Compound; Space group; Method; Remark; Result
NaIn4Br5; Pmma; r2SCAN+rVV10; -; total spin moment per formula unit 0.00 μB
Rb₃MoSe₄ (rubidium molybdenum selenide); I4̄3m; HSEsol; another spin order may be lower; net magnetic moment 1.00 μB/formula unit
UAg₂Tl₂Se₄ (uranium silver thallium selenide); C2/m; HSE06; other calculations of this phase find no net moment; magnetic moment 2.00 μB per formula unit
In₃Nb₂O₄ (indium niobium oxide); P3̄m1; r2SCAN+rVV10; -; net magnetic moment 0.00 μB per formula unit
NiCoMnO₆H; Pmn2₁; r2SCAN; -; net magnetisation per formula unit 0.00 μ_B
La₅YGe₄ (lanthanum yttrium germanide); Cc; r2SCAN; the magnetic order is undecided; magnetic moment 0.34 μB/formula unit
VO₂ (vanadium oxide); C2/m; LDA+U; -; total magnetic moment 1.00 μB per formula unit
GaAlTe₂ (gallium aluminum telluride); R3m; r2SCAN; -; magnetic moment 0.00 μB/formula unit
In2O2(CO3); Cmcm; HSE06; -; total spin moment 0.00 μB/formula unit
B₂S₂O₉; C2; HSE06+D3; -; net magnetic moment 0.00 μB per formula unit
Cs₂ZrF₆ (cesium zirconium fluoride); P3̄m1; r2SCANh; -; magnetic moment 0.00 μB/formula unit
BaBePO₄F; Cc; r2SCAN; -; net magnetic moment 0.00 μB per formula unit
NaHoS₂ (sodium holmium sulfide); R3̄m; TASK; not the ground state; total magnetic moment 4.0 μB per formula unit
Cr(SO4)(OH); C2/c; PBE; -; magnetic moment 0.00 μB/formula unit
Li2NbV3O8; P4332; r2SCAN+U; the magnetic order is undecided; total spin moment per formula unit 6.00 μB
RbLuCdTe₃ (rubidium lutetium cadmium telluride); Cmcm; r2SCAN+rVV10; -; magnetic moment per formula unit 0.00 μB